r2SCAN+rVV10 run on Na₃PdBr₆ (R3̄) finished: net magnetic moment = 1.0 μB per formula unit
r2SCANh run on Ba₂LaNbO₆ (C2/m) finished: total magnetic moment per formula unit = 0.00 μB
r2SCAN run on Sc₄RhZn (F4̄3m) finished: net moment = 0.00 μB per formula unit
r2SCAN+rVV10 run on SrGeSe₂ (Pmc2₁) finished: total magnetic moment = 0.00 μB/formula unit
rev-vdW-DF2 run on W₂MoVTe₈ (P3m1) (remark: another spin order may be lower) finished: total magnetic moment per formula unit = 0.87 μB
HSE06+D3(BJ) run on LiCuCl₃ (Cmc2₁) (remark: another spin order may be lower) finished: total spin moment per formula unit = 1.0 μB
r2SCAN+rVV10 run on HgIBr (P213) finished: magnetic moment = 0.00 μB per formula unit
AM05 run on FeAs (Fm-3m) (remark: not the ground state) finished: magnetic moment per formula unit = 2.27 μB